First-principles data

HfSiC<sub>2</sub> (space group R3m), +1.2% biaxial strain in the (0001) plane / GGA-PBEsol / elastic strain energy: 3.813 meV per atom / average in-plane stress (σ<sub>xx</sub> + σ<sub>yy</sub>)/2 (tensile > 0): 3.876 GPa
ordered Sn<sub>0.25</sub>Si<sub>0.75</sub> (space group P3m1), -2% biaxial strain in the (0001) plane / GFN1-xTB (tight binding) / elastic strain energy: 8.965 meV per atom / average in-plane stress (σ<sub>xx</sub> + σ<sub>yy</sub>)/2 (tensile > 0): -3.010 GPa
CaF2 (space group Fm-3m), +1.5% biaxial strain in the (001) plane / GGA-PBEsol / elastic strain energy: 2.862 meV per atom / average in-plane stress (σ<sub>xx</sub> + σ<sub>yy</sub>)/2 (tensile > 0): 2.672 GPa
ordered AlP<sub>0.5</sub>Sb<sub>0.5</sub> (space group P-4m2), +1.2% uniaxial strain along [110] / GGA-PBEsol / elastic strain energy: 0.722 meV per atom / axial stress under uniaxial loading (tensile positive): 0.815 GPa